First-principles data

When CH9Cl2N5 in P21/c, no. 14 is calculated with r2SCAN+rVV10, the unit cell volume is 658.9 Å³ and the number of formula units Z is 4.